Simulation summary

BEEF-vdW predicts that V_C[0] in Zr4GaGeC2 [P-6m2, no. 187] (periodic cell with 32 atoms) has an average DOS within approximately ±0.4 eV of the Fermi level of 0.442 states/eV per atom.
DFT (r2SCAN) predicts that Sc4PdZnGa2 [R-3m, no. 166] has a main component V_zz of the EFG tensor at Pd of 1.71 ×10²¹ V/m², an electric field gradient asymmetry η at the palladium nucleus of 0.00, an absolute value of the nuclear quadrupole coupling constant of palladium of 27.3 MHz, a highest-frequency Pd NQR line of 8.18 MHz, a main component V_zz of the EFG tensor at Zn of -0.62 ×10²¹ V/m² and an electric field gradient asymmetry η at the zinc nucleus of 0.00.
DFT (r2SCAN) predicts that YPt4Ga [Cmcm, no. 63] has a 4p-projected electron count per Ga site in the occupied bands of 2.2 and a centroid of the occupied Ga 4p PDOS (E_F = 0) of -4.46 eV.
DFT (r2SCAN) predicts that Mn [P63/mmc, no. 194] has a magnetic moment of 0.46 μB/atom.
r2SCAN+rVV10 with HSE06 band edges gives a cubic MgAg(111) contact on β-SiB3(110) (remark: this method failed a lab check: a barrier's change between two metals on one substrate) an n-type SBH of 0.73 eV and a p-type SBH of 1.46 eV.
DFT (r2SCAN) predicts that Mg3RuPd2Sn3 [P-62m, no. 189] has an absolute value of the nuclear quadrupole coupling constant of ruthenium of 119 MHz, a highest-frequency Ru NQR line of 35.7 MHz, a main component V_zz of the EFG tensor at Pd of 4.18 ×10²¹ V/m², an electric field gradient asymmetry η at the palladium nucleus of 0.00, an absolute value of the nuclear quadrupole coupling constant of palladium of 66.7 MHz and a highest-frequency Pd NQR line of 20.0 MHz.
DFT (r2SCAN) gives Sr3ZrSe5 [Cmcm, no. 63] a cell volume per atom of 29.6 Å³/atom.
r2SCAN+U predicts that Ba3MgU2O9 [P-3m1, no. 164] has an electron band mass of 4.80 m0.